Calculated properties

| Formula | Symmetry | Functional | Result |
|---|---|---|---|
| Ta$_3$NiC$_4$ | Immm, No. 71 | PET-OMat-S (machine-learned potential) | unit cell volume (16 atoms) 166.7 Å³; volume per atom 10.42 Å³ |
| Cs$_2$Ba$_2$SnSe | R$\bar{3}$m, No. 166 | r²SCAN | unit-cell volume (hexagonal axes, Z = 3) 884.3 Å³ |
| Cs$_3$B$_6$H$_{12}$S$_4$Br | P6$_3$mc, No. 186 | r²SCAN | volume of the unit cell (Z = 2) 831.0 Å³ |
| Ti$_3$PO$_2$ | P$\bar{3}$m1, No. 164 | OFR2 | unit-cell volume 68.18 Å³; number of formula units Z 1 |
| SnSiO4 | I41/amd | r²SCAN+rVV10 | cell volume V 252.2 Å³; number of formula units Z 4; volume per atom 10.51 Å³ |
| YbPb$_2$P$_2$ | R$\bar{3}$m, No. 166 | r²SCAN+rVV10 | unit cell volume (hexagonal axes, 15 atoms) 394.3 Å³ |
| AuInSn | Pnma, No. 62 | r²SCAN | unit cell volume (Z = 4) 292.4 Å³; volume per atom 24.37 Å³ |
| MgCdSeS | Pca21 | HSE06 | volume of the conventional unit cell 410.7 Å³; number of atoms in the cell 16 |
| Sn$_3$CdS$_4$ | Pm$\bar{3}$m, No. 221 | GGA-PBEsol | volume of the conventional unit cell (Z = 1) 181.2 Å³ |
| Ruddlesden-Popper SrLa$_2$Al$_2$O$_7$ | - | HSE06 | volume of the conventional unit cell 287.5 Å³; number of atoms in the cell 24 |
| Ba$_3$Mn$_2$O$_8$ | R$\bar{3}$m, No. 166 | HSE06 | unit-cell volume (hexagonal axes, 39 atoms) 608.4 Å³ |
| Cs4Ta2S11 | Pca21 | r²SCAN+rVV10 | unit-cell volume 2019 Å³; number of formula units Z 4 |